First-principles data

trigonal Cu7Ni2Te12 (P-31m, No. 162)
functional: r²SCAN+rVV10
compression modulus: 69 GPa

triclinic RbCuSbCl6 (P1, No. 1)
functional: r²SCAN+rVV10
formation energy: -1.24 eV atom⁻¹

monoclinic CuMnP2S6 (C2, No. 5)
functional: r²SCAN+rVV10
average Bader volume of Cu: 11.6 Å3
average Bader volume of Mn: 11.2 Å3
average Bader volume of P: 10.6 Å3
average Bader volume of S: 25.5 Å3

triclinic C32H24N2O2 (P-1, No. 2)
functional: r²SCAN+rVV10
distance to the convex hull: 197 meV/atom
cohesive energy per atom: 5.34 eV atom⁻¹
density: 1.45 g/cm^3

orthorhombic SrYCuS3 (Pnma, No. 62), calculated at 600 K
functional: r2SCAN
median speed of heat-carrying phonons along the highest-κ direction: 1.9 km/s
median phonon scattering time for heat-carrying modes in the direction of best heat conduction: 3.2 ps

hexagonal Mg2NbB6 (P6/mmm, No. 191)
functional: r2SCAN
modulus of rigidity (G): 190 GPa
E: 433 GPa
Poisson's ratio: 0.14
density: 4.09 g/cm^3
bulk modulus −V(∂P/∂V): 198 GPa
universal anisotropy index A^U: 0.20

Fr2PbTe2 (Ibam)
functional: r²SCAN+rVV10
distance to the convex hull: 0.0 meV/atom
density: 5.87 g/cm^3
formation energy with SOC: -0.888 eV atom⁻¹

orthorhombic Tb3Ir3Ga8 (Immm, No. 71)
functional: r2SCAN
modulus of rigidity (G): 61.9 GPa
E: 157 GPa
Poisson's ratio: 0.26
density: 10.7 g/cm^3
bulk modulus −V(∂P/∂V): 110 GPa
universal anisotropy index A^U: 0.18

tetragonal GaTiSbO6 (P4_2nm, No. 102)
functional: r2SCAN
remark: signs depend on the cell's orientation
lattice-mediated part of the Pockels coefficient r33: -1.48 pm/V
lattice-mediated part of the Pockels coefficient r51: 0.23 pm/V
lattice-mediated part of the Pockels coefficient r13: -0.01 pm/V

orthorhombic Ag3SnTe4 (Pmn2_1, No. 31)
functional: r²SCAN+rVV10
worst-axis ρ0λ: 49.1 ×10⁻¹⁶ Ω m²

tetragonal YNi2Ge2 (I4/mmm, No. 139)
functional: r2SCAN
formation energy: -0.72 eV atom⁻¹

monoclinic antimony selenide (C2/m, No. 12)
functional: r²SCAN + spin-orbit coupling
remark: The undoped crystal's own electrons and holes change the coefficient by 10 μV/K or more up to 10¹⁸ per cm³ at 600 K and up to 10¹⁹ at 900 K, and the second set's often at heavier doping and lower temperature too. Those values, of which some even have their sign reversed, hang on the gap, and on giving electrons and holes the same relaxation time. r2SCAN usually makes a gap too narrow. HSE06 gives these bands a gap of 0.75 eV
thermoelectric power of the undoped crystal along its lowest-resistivity direction at room temperature: -336 uV/K
thermoelectric power of the undoped crystal along its lowest-resistivity direction at 600 K: -378 uV/K
thermoelectric power of the undoped crystal along its lowest-resistivity direction at 900 K: -332 uV/K
zero-doping Seebeck coefficient at room temperature in the second most conductive principal direction: -627 uV/K
zero-doping Seebeck coefficient at 600 K in the second most conductive principal direction: -257 uV/K

blödite-type Na2Ni(SO4)2·4H2O
functional: r²SCAN+U
dNN(H–O): 0.98 Å
dNN(S–O): 1.47 Å
dNN(Ni–O): 2.05 Å
dNN(Na–O): 2.35 Å

tetragonal BaCaSn2O6 (P4/mmm, No. 123)
functional: HSE06
calculated Eg^dir: 3.132 eV

tetragonal Ru4PdGa5 (P4/mmm, No. 123)
functional: PBEsol
C33: 312.2 GPa
C44: 95.63 GPa
isotropic Poisson ratio (VRH): 0.318
longitudinal wave speed cL in a polycrystal: 5.574 km/s
isotropic aggregate VS: 2.879 km/s
Debye temperature ΘD from the average sound velocity: 402.7 K

Gd3O4Br (Cmcm)
functional: r2SCAN
per-atom electron population of the occupied Br(4p) states: 5.4
barycentre of the filled part of the Br 4p band referenced to the valence band edge Ev: -1.87 eV

tetragonal BaPdIn5 (P4/mmm, No. 123)
functional: r2SCAN
ε1 at 633 nm: -17
dielectric loss factor ε″ at 633 nm wavelength: 18

tetragonal RuPdAl2 (P4/mmm, No. 123)
functional: r2SCAN
unscreened free-carrier plasma energy ħω_p: 4.97 eV
energy of the lowest plasmon mode: 19.59 eV
solar absorptance at zero transmittance: 47 %
visible transmittance T_vis at a film thickness of 10 nm: 29 %
hyperbolic window width: 0.00 eV
average interband dielectric loss factor ε″ over the 800–2500 nm band: 15

Ru2AlSi (Fm-3m), +1% uniaxial strain along [110], other dimensions held
functional: PBEsol
calculated VBM–CBM gap: 0.00 eV

orthorhombic Mg3Rh2Ag (Cmmm, No. 65)
functional: r2SCAN
average Bader charge of Mg: 1.58 e
average Bader charge of Rh: -1.82 e
average Bader charge of Ag: -1.09 e

Na5Nd4Si4O16F (I-4)
functional: r2SCAN
vibrational free energy F_vib at T = 50 K: 70 meV/atom
vibrational free energy F_vib at T = 100 K: 68 meV/atom
vibrational free energy F_vib at T = 200 K: 57 meV/atom
vibrational free energy F_vib at T = 298 K: 39 meV/atom
vibrational free energy F_vib at T = 600 K: -53 meV/atom
vibrational free energy F_vib at T = 1000 K: -228 meV/atom

monoclinic Al2B2AsP3 (Pm, No. 6)
functional: r²SCAN+D3(BJ)+SOC
mean atomic volume: 16.1 Å³ per atom

tetragonal TiPt2Cu (I4/mmm, No. 139)
functional: r2SCAN
mean atomic volume: 14.2 Å³ per atom

Y2P4O13 (C2221)
functional: r2SCAN
Raman shift of the strongest line: 1182 cm^-1
percentage contribution of the strongest mode to the total integrated Raman intensity: 18
scattering efficiency of the strongest Raman line: 33 ×10⁻⁹ per cm per sr
Raman scattering efficiency dS/dΩ summed over all modes: 180 ×10⁻⁹ per cm per sr
average electronic contribution to the dielectric constant: 2.62